Computed values

Crystal	Symmetry	Case	Method	θ_CW (HSE06, fit to magnetic configurations) [K]
BaMnFe4O8	P-31m	transition: Curie	HSE06 fit to orders	-1414